Au2CuO4P (space group P1) was studied in self-consistent phonons (a learned potential corrected by r2SCAN, on DFT's structure as the potential relaxed it when warm), where its anharmonicity σ, without zero-point motion, at 300 K by SCPH in a potential corrected to r2SCAN equals 0.28, its static frequency of the softest mode that doubles the cell at 300 K by SCPH in a potential corrected to r2SCAN equals 15 cm⁻¹, its static frequency of the lowest optical mode at Γ at 300 K by SCPH in a potential corrected to r2SCAN equals 54 cm⁻¹, its static frequency of the lowest optical mode at Γ, if it's polar, at 300 K by SCPH in a potential corrected to r2SCAN equals 54 cm⁻¹, its lowest static frequency in the superlattice at 300 K by SCPH in a potential corrected to r2SCAN equals 15 cm⁻¹ and its vibrational entropy at 300 K by SCPH in a potential corrected to r2SCAN equals 213.6 J/(mol K).